DFT results

When a Si_Sb center in rhombohedral Ba2NdSbO6 (R-3) is calculated with r2SCAN with HSE06 band edges (remark: further charges may be stable), the number of unpaired electrons (q = 0) is 1 and the number of unpaired electrons (q = -1) is 0.00.

When an Al_Ti center in tetragonal HfTiO4 (I41/a) is calculated with r2SCAN with HSE06 band edges, the number of unpaired electrons (q = +1) is 0.00, the number of unpaired electrons (q = 0) is 1 and the number of unpaired electrons (q = -1) is 0.00.

When a Zn_i center in cubic C (Fd-3m) is calculated with r2SCAN with HSE06 band edges, the number of unpaired electrons (q = +2) is 0.00, the number of unpaired electrons (q = +1) is 1 and the number of unpaired electrons (q = 0) is 0.00.

When an O_i center in xenotime YPO4 (I41/amd) is calculated with r2SCAN with HSE06 band edges, the number of unpaired electrons (q = +1) is 1, the number of unpaired electrons (q = 0) is 0.00, the number of unpaired electrons (q = -1) is 1 and the number of unpaired electrons (q = -2) is 0.00.

When a C_O center in zinc-blende ZnO is calculated with r2SCAN with HSE06 band edges, the number of unpaired electrons (q = +4) is 0.00, the number of unpaired electrons (q = +3) is 1, the number of unpaired electrons (q = +2) is 0.00, the number of unpaired electrons (q = +1) is 3, the number of unpaired electrons (q = 0) is 2 and the number of unpaired electrons (q = -1) is 1.

We ran r2SCAN+rVV10 with HSE06 band edges on a N_Te center in orthorhombic Ag2SnTe2S (Cmc21) and found that its number of unpaired electrons (q = 0) is 1 and its number of unpaired electrons (q = -1) is 0.00.

We ran r2SCAN with HSE06 band edges on an Al_Si center in monoclinic La2Ti2SiO9 (C2/m) and found that its number of unpaired electrons (q = +2) is 1, its number of unpaired electrons (q = +1) is 0.00 and its number of unpaired electrons (q = -1) is 0.00.

We ran r2SCAN with HSE06 band edges on a Ti_Ta center in triclinic Bi3TaO7 (P-1) (1a position with (x, y, z) = (0, 0, 0)) and found that its number of unpaired electrons (q = -1) is 0.00 and its number of unpaired electrons (q = -2) is 1.

We ran r2SCAN with HSE06 band edges on a Lu_i center in triclinic Lu4Zr3O12 (P1) (remark: further charges may be stable) and found that its number of unpaired electrons (q = +3) is 0.00, its number of unpaired electrons (q = +2) is 1, its number of unpaired electrons (q = +1) is 2, its number of unpaired electrons (q = 0) is 1, its number of unpaired electrons (q = -1) is 0.00 and its number of unpaired electrons (q = -3) is 0.00.

We ran r2SCAN with HSE06 band edges on a Va_Si center in orthorhombic Ca2SiS4 (Pnma) (remark: further charges may be stable) and found that its number of unpaired electrons (q = +2) is 0.00, its number of unpaired electrons (q = 0) is 0.00, its number of unpaired electrons (q = -2) is 0.00, its number of unpaired electrons (q = -3) is 1 and its number of unpaired electrons (q = -4) is 0.00.

We ran r2SCAN with HSE06 band edges on a Va_N center in orthorhombic NH4CsF2 (Pnma) and found that its number of unpaired electrons (q = +3) is 0.00, its number of unpaired electrons (q = +2) is 1 and its number of unpaired electrons (q = +1) is 0.00.

We ran r2SCAN+rVV10 with HSE06 band edges on a Va_Al center in orthorhombic AuAlSe2 (Ibam) and found that its number of unpaired electrons (q = -1) is 0.00, its number of unpaired electrons (q = -2) is 1 and its number of unpaired electrons (q = -3) is 0.00.

When a H_i center in tetragonal CaCu2O4 (I41/a) is calculated with r2SCAN with HSE06 band edges, the number of unpaired electrons (q = +1) is 0.00 and the number of unpaired electrons (q = 0) is 1.

When a Si_Al center in cubic Pb2SmAl3O8 (Pn-3m) is calculated with r2SCAN with HSE06 band edges (remark: further charges may be stable; The perfect crystal gains by a distortion that a defect or a carrier set off in another calculation, so it is probably unstable at 0 K, and these numbers are for the undistorted form), the number of unpaired electrons (q = +1) is 0.00 and the number of unpaired electrons (q = 0) is 1.

We ran r2SCAN+rVV10 with HSE06 band edges on a H_i center in orthorhombic Cs2CdSn3Se8 (P212121) and found that its number of unpaired electrons (q = +1) is 0.00, its number of unpaired electrons (q = 0) is 1 and its number of unpaired electrons (q = -1) is 0.00.

When a Cl_O center in orthorhombic MgTa2O6 (Pbcn) (Wyckoff 8d, x = 0.08, y = 0.12, z = 0.59) is calculated with r2SCAN with HSE06 band edges (remark: further charges may be stable), the number of unpaired electrons (q = +1) is 0.00, the number of unpaired electrons (q = 0) is 1 and the number of unpaired electrons (q = -1) is 0.00.